First-principles data

- CuSiAsS (space group R3m, no. 160): DFT (r2SCAN) Fröhlich polaron constant α of conduction electrons 0.112, polaron binding energy for electrons 4.9 meV, electron-polaron mass m_pol 0.27 m_e, Fröhlich coupling constant α for holes 0.149, polaronic binding energy of a hole 6.6 meV, effective mass of the hole polaron 0.61 m_e
- HfSc₂CaO₆ (space group R3, no. 146): DFT (r2SCAN) Fröhlich polaron constant α of conduction electrons 5.17, polaron binding energy for electrons 454 meV, Fröhlich coupling constant α for holes 4.31, polaronic binding energy of a hole 374 meV, mean LO phonon frequency ωLO 81 meV
- MoYN₃ (space group P2₁/m, no. 11): DFT (r2SCAN) Fröhlich polaron constant α of conduction electrons 1.18, polaron binding energy for electrons 89 meV, electron-polaron mass m_pol 1.2 m_e, Fröhlich coupling constant α for holes 1.24, polaronic binding energy of a hole 93 meV, mean LO phonon frequency ωLO 74 meV
- MgSr₃Ge₂O₈ (space group C2/c, no. 15): DFT (r2SCAN) Fröhlich polaron constant α of conduction electrons 2.73, polaron binding energy for electrons 139 meV, electron-polaron mass m_pol 0.72 m_e, mean LO phonon frequency ωLO 49 meV
- BiCaS₂F (space group P4/nmm, no. 129): r2SCAN+rVV10 and r2SCAN Fröhlich polaron constant α of conduction electrons 0.943, polaron binding energy for electrons 30 meV, Fröhlich coupling constant α for holes 0.964, polaronic binding energy of a hole 31 meV, mean LO phonon frequency ωLO 32 meV
- AgGeSbO₅ (space group C2/c, no. 15): DFT (r2SCAN) Fröhlich polaron constant α of conduction electrons 1.49, polaron binding energy for electrons 81 meV, electron-polaron mass m_pol 0.41 m_e, Fröhlich coupling constant α for holes 5.82, mean LO phonon frequency ωLO 54 meV
- Sr4SbAsO (space group I4mm): r2SCAN+rVV10 and r2SCAN Fröhlich polaron constant α of conduction electrons 1.16, polaron binding energy for electrons 29 meV, electron-polaron mass m_pol 0.34 m_e, Fröhlich coupling constant α for holes 1.69, polaronic binding energy of a hole 44 meV, effective mass of the hole polaron 0.89 m_e
- NdNaS₂ (space group R-3m, no. 166): DFT (r2SCAN) Fröhlich polaron constant α of conduction electrons 1.94, polaron binding energy for electrons 73 meV, electron-polaron mass m_pol 0.81 m_e, mean LO phonon frequency ωLO 37 meV
- WLi₄O₅ (space group P-1, no. 2): DFT (r2SCAN) Fröhlich polaron constant α of conduction electrons 5.48, polaron binding energy for electrons 480 meV, mean LO phonon frequency ωLO 80 meV
- Mg3ZnSe4 (space group P-43m): r2SCAN+rVV10 and r2SCAN Fröhlich polaron constant α of conduction electrons 0.632, polaron binding energy for electrons 24 meV, electron-polaron mass m_pol 0.22 m_e, Fröhlich coupling constant α for holes 1.55, polaronic binding energy of a hole 61 meV, effective mass of the hole polaron 1.6 m_e
- (H3O)LiSO4 (space group Pna21): DFT (r2SCAN) Fröhlich polaron constant α of conduction electrons 2.94, polaron binding energy for electrons 270 meV, electron-polaron mass m_pol 1.1 m_e, Fröhlich coupling constant α for holes 11.8, mean LO phonon frequency ωLO 88 meV
- BiCuP2Se6 (space group R-3): r2SCAN+rVV10 and r2SCAN Fröhlich polaron constant α of conduction electrons 0.525, polaron binding energy for electrons 9.4 meV, electron-polaron mass m_pol 0.23 m_e, Fröhlich coupling constant α for holes 1.21, polaronic binding energy of a hole 22 meV, effective mass of the hole polaron 1.3 m_e
- Rb2Zn(H2P2O7)2·2H2O (space group P-1): DFT (r2SCAN) Fröhlich polaron constant α of conduction electrons 3.35, polaron binding energy for electrons 184 meV, electron-polaron mass m_pol 1.0 m_e, mean LO phonon frequency ωLO 52 meV
- YNaP₂S₆ (space group P-1, no. 2): DFT (r2SCAN) Fröhlich polaron constant α of conduction electrons 2.58, polaron binding energy for electrons 70 meV, electron-polaron mass m_pol 1.9 m_e, mean LO phonon frequency ωLO 26 meV
- GaZn₂SbO₆ (space group R3, no. 146): DFT (r2SCAN) Fröhlich polaron constant α of conduction electrons 1.24, polaron binding energy for electrons 83 meV, electron-polaron mass m_pol 0.31 m_e, Fröhlich coupling constant α for holes 4.90, polaronic binding energy of a hole 347 meV, effective mass of the hole polaron 16 m_e
- BaGa2O3S (space group Imm2): DFT (r2SCAN) Fröhlich polaron constant α of conduction electrons 2.13, polaron binding energy for electrons 85 meV, electron-polaron mass m_pol 0.54 m_e, mean LO phonon frequency ωLO 39 meV
- PdCs₂Cl₄ (space group P4/mmm, no. 123): r2SCAN+rVV10 and r2SCAN Fröhlich polaron constant α of conduction electrons 6.55, mean LO phonon frequency ωLO 14 meV
- SrOHCl (space group P6₃mc, no. 186): DFT (r2SCAN) Fröhlich polaron constant α of conduction electrons 2.77, polaron binding energy for electrons 111 meV, electron-polaron mass m_pol 0.74 m_e, mean LO phonon frequency ωLO 38 meV
- CuLa₃SiS₇ (space group P6₃, no. 173): DFT (r2SCAN) Fröhlich polaron constant α of conduction electrons 1.73, polaron binding energy for electrons 57 meV, electron-polaron mass m_pol 1.3 m_e, Fröhlich coupling constant α for holes 2.65, polaronic binding energy of a hole 87 meV
- Ca₃SiO₄Br₂ (space group P-1, no. 2): DFT (r2SCAN) Fröhlich polaron constant α of conduction electrons 3.13, polaron binding energy for electrons 117 meV, electron-polaron mass m_pol 0.78 m_e, mean LO phonon frequency ωLO 36 meV
- LaYCu2O4 (space group P-3m1): DFT (r2SCAN) Fröhlich polaron constant α of conduction electrons 2.25, polaron binding energy for electrons 112 meV, electron-polaron mass m_pol 1.5 m_e, mean LO phonon frequency ωLO 48 meV
- AlPtTa (space group F-43m, no. 216): DFT (r2SCAN) Fröhlich polaron constant α of conduction electrons 0.126, polaron binding energy for electrons 3.5 meV, electron-polaron mass m_pol 0.19 m_e, Fröhlich coupling constant α for holes 0.179, polaronic binding energy of a hole 4.9 meV
- Sm2O3 (space group Ia-3): DFT (r2SCAN) Fröhlich polaron constant α of conduction electrons 1.90, polaron binding energy for electrons 131 meV, electron-polaron mass m_pol 0.76 m_e, mean LO phonon frequency ωLO 67 meV
- MoBa₃O₆ (space group P2₁/c, no. 14): DFT (r2SCAN) Fröhlich polaron constant α of conduction electrons 3.02, polaron binding energy for electrons 184 meV, electron-polaron mass m_pol 1.8 m_e, mean LO phonon frequency ωLO 59 meV
- NdP₃O₉ (space group C222₁, no. 20): DFT (r2SCAN) Fröhlich polaron constant α of conduction electrons 2.80, polaron binding energy for electrons 175 meV, electron-polaron mass m_pol 1.0 m_e, mean LO phonon frequency ωLO 60 meV
- ZrGeTe4 (space group Cmc21): r2SCAN+rVV10 and r2SCAN Fröhlich polaron constant α of conduction electrons 0.238, polaron binding energy for electrons 3.9 meV, electron-polaron mass m_pol 0.37 m_e, Fröhlich coupling constant α for holes 0.276, polaronic binding energy of a hole 4.6 meV, effective mass of the hole polaron 0.41 m_e
- laurionite-type BaOHI: r2SCAN+rVV10 and r2SCAN Fröhlich polaron constant α of conduction electrons 3.23, polaron binding energy for electrons 83 meV, electron-polaron mass m_pol 1.3 m_e, Fröhlich coupling constant α for holes 5.45, mean LO phonon frequency ωLO 25 meV
- Bi₂TeO₆ (space group P2₁/c, no. 14): DFT (r2SCAN) Fröhlich polaron constant α of conduction electrons 3.27, polaron binding energy for electrons 175 meV, electron-polaron mass m_pol 2.6 m_e, mean LO phonon frequency ωLO 51 meV
- Pb3V2O8 (space group P21/c): DFT (r2SCAN) Fröhlich polaron constant α of conduction electrons 6.18, mean LO phonon frequency ωLO 34 meV
- MgOHF (space group Pnma, no. 62): DFT (r2SCAN) Fröhlich polaron constant α of conduction electrons 2.61, polaron binding energy for electrons 209 meV, electron-polaron mass m_pol 0.83 m_e, Fröhlich coupling constant α for holes 7.02, mean LO phonon frequency ωLO 77 meV
- T2-Al₂MgC₂: DFT (r2SCAN) Fröhlich polaron constant α of conduction electrons 0.745, polaron binding energy for electrons 55 meV, electron-polaron mass m_pol 0.43 m_e, Fröhlich coupling constant α for holes 1.09, polaronic binding energy of a hole 81 meV, effective mass of the hole polaron 0.85 m_e
- In₂TeS₄ (space group I4/m, no. 87): r2SCAN+rVV10 and r2SCAN Fröhlich polaron constant α of conduction electrons 0.871, polaron binding energy for electrons 28 meV, electron-polaron mass m_pol 0.35 m_e, mean LO phonon frequency ωLO 32 meV